{"formula": "Ge2CO6", "sg": "C222", "xc": "DFT (PBE)", "cell volume V (18 atoms) [Å³]": 241.5}
{"formula": "tetragonal Lu4SbSe3", "sg": "I4/mmm", "xc": "MACE-MPA-0 (machine-learned potential)", "cell volume V [Å³]": 382.7, "number of formula units Z": 2}
{"formula": "orthorhombic ScSi", "sg": "Pnma", "xc": "r²SCAN-L", "cell volume V [Å³]": 143.4, "number of atoms in the cell": 8}
{"formula": "monoclinic Au4Ag2Cd2Sn", "sg": "C2/m", "xc": "DFT (r2SCAN)", "cell volume V (Z = 2) [Å³]": 346.8}
{"formula": "hexagonal ThSi2", "sg": "P6/mmm", "xc": "DFT (r2SCAN)", "cell volume V [Å³]": 61.26, "number of formula units Z": 1}
{"formula": "monoclinic YCuAs2", "sg": "P21/m", "xc": "DFT (r2SCAN)", "cell volume V [Å³]": 150.1, "number of atoms in the cell": 8}
{"formula": "TiCuGa", "sg": "P63/mmc", "xc": "DFT (r2SCAN)", "cell volume V [Å³]": 86.04, "number of formula units Z": 2}
{"formula": "PbAuOF", "sg": "P4/nmm", "xc": "DFT (PBE)", "cell volume V [Å³]": 130.2, "number of formula units Z": 2}
{"formula": "Al5SbPAs3", "sg": "Cm", "xc": "GFN1-xTB (tight binding)", "cell volume V [Å³]": 443.5, "number of atoms in the cell": 20, "volume per atom [Å³]": 22.18}
{"formula": "trigonal InGaPSb", "sg": "P3m1", "xc": "PET-OMAD-S (machine-learned potential)", "cell volume V (4 atoms) [Å³]": 107.4, "volume per atom [Å³]": 26.85}
{"formula": "rhombohedral BeHg2Zn2Te5", "sg": "R3m", "xc": "PET-MAD-S 1.6+D3(BJ) (machine-learned potential)", "cell volume V (hexagonal axes, Z = 3) [Å³]": 884.1, "volume per atom [Å³]": 29.47}
{"formula": "hexagonal LiLu2ZnIn2", "sg": "P-6m2", "xc": "PET-OMat-S (machine-learned potential)", "cell volume V [Å³]": 132.9, "number of formula units Z": 1}
{"formula": "CsCl-type CsBr", "xc": "DFT (r2SCAN)", "cell volume V (Z = 1) [Å³]": 80.94, "volume per atom [Å³]": 40.47}
{"formula": "Cr2OSBr2", "sg": "Pmm2", "xc": "rev-vdW-DF2", "cell volume V [Å³]": 120.9, "number of atoms in the cell": 6, "volume per atom [Å³]": 20.16}
{"formula": "trigonal MgAu2S2", "sg": "P3121", "xc": "r²SCAN+rVV10", "cell volume V [Å³]": 327.8, "number of formula units Z": 3}
{"formula": "orthorhombic Hf2Fe2Ir4Co3NiGa4", "sg": "Fmm2", "xc": "DFT (PBEsol)", "cell volume V [Å³]": 854.6, "number of atoms in the cell": 64}